First-principles data

HSE run on (01-12) Sn2ZrBa3O9 surface (No. 164), top layer half a plane of O, then BaSnO, 2 O and BaZrO, from the bulk band edges finished: surface electron affinity χ = 2.21 eV
r2SCAN+U run on double perovskite Sc2MnNiO6 finished: max. phonon frequency = 724 cm^-1, highest zone-center longitudinal optical phonon frequency = 724 cm^-1, DOS-weighted average phonon frequency ωav = 382 cm^-1, first-moment Debye temperature = 733 K, largest phonon band gap = 0 cm^-1, energy of zero-point lattice vibrations = 71.0 meV atom⁻¹
r2SCAN+U run on KNpGeBr6 (P-31c) finished: site-projected magnetic moment of Np = 3.78 μ_B
GGA-PBEsol run on GdNbO4 (C2/c), +2% biaxial strain in the (001) plane finished: volume = 12.7 Å³ per atom
r²SCAN run on Ni3Si2 (Pnma) finished: density of states at the Fermi level = 0.51 per eV per atom
r²SCAN run on Y2As4O9 (No. 2) finished: electron effective mass at 26° from the normal to the bc plane = 1.1 m₀, electron effective mass at 8° from the normal to the ab plane = 3.2 m₀, electron effective mass me* (14° off the b-axis) = 3.6 m₀
r2SCAN+U run on CdFe2F6 (P42/mnm) finished: volume = 13.2 Å³ per atom
r²SCAN run on alpha-Al2O3 (R-3c), Hf on Al's site next to Hf on Al's site finished: E(+2/+1) - E_VBM = 4.50 eV, E(+1/0) - E_VBM = 5.32 eV, acceptor ionization energy (0/-1) = 6.18 eV, E(-1/-2) - E_VBM = 7.07 eV
r2SCAN+rVV10 run on molybdenum ditelluride (MoTe2) (No. 186) finished: K/μ = 1.78, P-wave velocity VP = 2.97 km/s, transverse elastic wave velocity vt = 1.69 km/s, vm = 1.87 km/s, Debye temperature (ΘD) = 188 K, κ_min = 0.40 W/(m·K)
r2SCAN with HSE06 band edges run on TeSO4 (No. 46), vacant O site (Va_O), 8c (0.07, 0.64, 0.5) (remark: By its imaginary polar vibration the perfect crystal would distort at 0 K, and these numbers are for the undistorted form) finished: E(-1/-2) - E_VBM = 2.84 eV, E_CBM - E(-1/-2) = 1.52 eV
rVV10 run on Sn3Nb2S10 (No. 12), +1.5% shear, axes [010] and [100] finished: electron band mass = 1.43 m₀
r2SCAN and HSE06 run on copper(II) iodate (Cu(IO3)2) (No. 4) (remark: signs depend on the cell's orientation) finished: piezoelectric tensor component e34 = 0.80 C m⁻², piezoelectric tensor component e36 = -0.05 C m⁻²